Crystal	Space group	Method	Result
AgSn₄(PO₄)₆	P1̄, #2	DFT (r2SCAN)	silver phonon band centre 104 1/cm; tin phonon band centre 208 1/cm; phosphorus phonon band centre 642 1/cm; oxygen phonon band centre 512 1/cm
yttrium magnesium iridium oxide Y₂MgIrO₆	P2₁/c, #14	DFT (r2SCAN)	yttrium phonon band centre 174 1/cm; magnesium phonon band centre 354 1/cm; iridium phonon band centre 193 1/cm; oxygen phonon band centre 433 1/cm
Ca-Cu-Al compound CaCu₄Al₈	I4/mmm, #139	DFT (r2SCAN)	calcium phonon band centre 205 1/cm; copper phonon band centre 150 1/cm; aluminum phonon band centre 258 1/cm
KSmHP₃O₁₀	P1̄, #2	DFT (r2SCAN)	potassium phonon band centre 99 1/cm; samarium phonon band centre 142 1/cm; hydrogen phonon band centre 1569 1/cm; phosphorus phonon band centre 641 1/cm; oxygen phonon band centre 517 1/cm
Tl₃BSe₃	P2₁/m, #11	r2SCAN+rVV10	thallium phonon band centre 42 1/cm; boron phonon band centre 565 1/cm; selenium phonon band centre 119 1/cm
barium manganese oxide Ba₃Mn₂O₆	I4/mmm, #139	r2SCAN+U	centroid of the phonon DOS 247 1/cm; equivalent Debye temperature for the first phonon frequency moment 475 K; max. phononic bandgap width 8 1/cm; zero-point energy 46.0 meV per atom; specific isochoric heat capacity c_v at T = 298 K 0.388 J/(g K)
lanthanum iron oxide La₃FeO₇	Cmcm, #63	r2SCAN+U	centroid of the phonon DOS 286 1/cm; equivalent Debye temperature for the first phonon frequency moment 550 K; max. phononic bandgap width 0 1/cm; zero-point energy 53.3 meV per atom; specific isochoric heat capacity c_v at T = 298 K 0.391 J/(g K)
Sr₆YAl(BO₃)₆	R3̄, #148	DFT (r2SCAN)	strontium phonon band centre 138 1/cm; yttrium phonon band centre 188 1/cm; aluminum phonon band centre 406 1/cm; boron phonon band centre 904 1/cm; oxygen phonon band centre 478 1/cm
Ho₂O₃ (holmia)	C2/m, #12	DFT (r2SCAN)	holmium phonon band centre 143 1/cm; oxygen phonon band centre 411 1/cm
spinel zinc chromite	-	r2SCAN+U	zinc phonon band centre 191 1/cm; chromium phonon band centre 325 1/cm; oxygen phonon band centre 496 1/cm
NiCoCrO4	P4122	r2SCAN+U	centroid of the phonon DOS 375 1/cm; equivalent Debye temperature for the first phonon frequency moment 720 K; max. phononic bandgap width 12 1/cm; zero-point energy 69.8 meV per atom; specific isochoric heat capacity c_v at T = 298 K 0.562 J/(g K)
calcium copper oxide Ca₂Cu₃O₅	Cmmm, #65	DFT (r2SCAN)	calcium phonon band centre 205 1/cm; copper phonon band centre 224 1/cm; oxygen phonon band centre 380 1/cm
magnesium titanium oxide Mg₆TiO₈	Fm3̄m, #225	DFT (r2SCAN)	magnesium phonon band centre 332 1/cm; titanium phonon band centre 337 1/cm; oxygen phonon band centre 453 1/cm
Mn-V-Ga compound Mn₂VGa	Fm3̄m, #225	DFT (r2SCAN)	manganese phonon band centre 186 1/cm; vanadium phonon band centre 205 1/cm; gallium phonon band centre 168 1/cm
strontium gallium nitride Sr₃Ga₃N₅	P1̄, #2	DFT (r2SCAN)	strontium phonon band centre 135 1/cm; gallium phonon band centre 227 1/cm; nitrogen phonon band centre 454 1/cm
K-Au-Sn compound K₃AuSn₄	Pmmn, #59	DFT (r2SCAN)	potassium phonon band centre 89 1/cm; gold phonon band centre 67 1/cm; tin phonon band centre 99 1/cm
PbZrS3	Pnma	DFT (r2SCAN)	lead phonon band centre 58 1/cm; zirconium phonon band centre 148 1/cm; sulfur phonon band centre 231 1/cm
Y3AlO6	R-3	DFT (r2SCAN)	yttrium phonon band centre 207 1/cm; aluminum phonon band centre 372 1/cm; oxygen phonon band centre 425 1/cm
Ba-Zn-Bi compound Ba₂ZnBi₂	Ibam, #72	r2SCAN+rVV10	barium phonon band centre 76 1/cm; zinc phonon band centre 124 1/cm; bismuth phonon band centre 69 1/cm
gamma-ZrH	P42/mmc	DFT (r2SCAN)	zirconium phonon band centre 150 1/cm; hydrogen phonon band centre 1230 1/cm
GdNHBr	P6₃mc, #186	r2SCAN+rVV10	gadolinium phonon band centre 119 1/cm; nitrogen phonon band centre 470 1/cm; hydrogen phonon band centre 1483 1/cm; bromine phonon band centre 109 1/cm
PtS2O6F2	P-3	r2SCAN+rVV10	platinum phonon band centre 104 1/cm; sulfur phonon band centre 673 1/cm; oxygen phonon band centre 508 1/cm; fluorine phonon band centre 351 1/cm
Co₂Si(P₂O₇)₂	C2/c, #15	r2SCAN+U	cobalt phonon band centre 193 1/cm; silicon phonon band centre 615 1/cm; phosphorus phonon band centre 647 1/cm; oxygen phonon band centre 537 1/cm
KGaPH	P3m1, #156	DFT (r2SCAN)	potassium phonon band centre 115 1/cm; gallium phonon band centre 166 1/cm; phosphorus phonon band centre 269 1/cm; hydrogen phonon band centre 1044 1/cm
defect chalcopyrite CdAl2Te4	I-4	r2SCAN+rVV10	cadmium phonon band centre 95 1/cm; aluminum phonon band centre 280 1/cm; tellurium phonon band centre 103 1/cm
barium yttrium bismuth oxide Ba₂YBiO₆	R3̄, #148	DFT (r2SCAN)	barium phonon band centre 93 1/cm; yttrium phonon band centre 205 1/cm; bismuth phonon band centre 169 1/cm; oxygen phonon band centre 348 1/cm
InSiTe₃	P3̄1m, #162	r2SCAN+rVV10	indium phonon band centre 93 1/cm; silicon phonon band centre 333 1/cm; tellurium phonon band centre 99 1/cm
calcium cobalt arsenide CaCo₂As₂	I4/mmm, #139	DFT (r2SCAN)	calcium phonon band centre 169 1/cm; cobalt phonon band centre 196 1/cm; arsenic phonon band centre 187 1/cm
ordered TiGe₀.₅Si₁.₅	Pmmn, #59	DFT (r2SCAN)	titanium phonon band centre 261 1/cm; germanium phonon band centre 188 1/cm; silicon phonon band centre 293 1/cm
MgMn(SeO₄)₂	I4̄m2, #119	r2SCAN+U	magnesium phonon band centre 204 1/cm; manganese phonon band centre 174 1/cm; selenium phonon band centre 341 1/cm; oxygen phonon band centre 444 1/cm
calcium lanthanum indium telluride Ca₂LaInTe₄	P2/m, #10	r2SCAN+rVV10	centroid of the phonon DOS 102 1/cm; equivalent Debye temperature for the first phonon frequency moment 196 K; max. phononic bandgap width 0 1/cm; zero-point energy 19.0 meV per atom; specific isochoric heat capacity c_v at T = 298 K 0.231 J/(g K)
iron silicide FeSi₆₄	P4̄3m, #215	DFT (r2SCAN)	iron phonon band centre 151 1/cm; silicon phonon band centre 334 1/cm